DFT results

[r²SCAN+U] Ca1 Co1 O7 P2 (P-1, #2), at 300 K: heat-carrier mean free path (median) = 4.7 nm, median group speed of heat-conducting phonon modes = 2.8 km/s, median lifetime of heat-carrying phonons = 1.6 ps
[r²SCAN with HSE06 band edges] silver gallium aluminum sulfide Ag2GaAlS4 (I-4, #82), Ag-site vacancy (VAg), site 2c at 0 0.5 0.25, in the growth that favours it most (remark: further charges may be stable): formation energy in the +1 charge state with the Fermi level at the valence band maximum = 1.40 eV, formation energy in the 0 charge state with the Fermi level at the valence band maximum = 1.00 eV, formation energy in the -1 charge state with the Fermi level at the valence band maximum = 1.32 eV
[EAM (force field)] Ta2Pt (I4/mmm), (101) surface, 13.7 Å film: surface energy per unit area = 2.03 J/m^2
[r²SCAN+rVV10] La3 Sb1 Te2 (Immm, #71): absorption cross section per unit volume of a small sphere in water from 400 to 700 nm = 11 μm²/μm³, absorption cross section per unit volume of a small sphere in water from 700 to 1350 nm = 20 μm²/μm³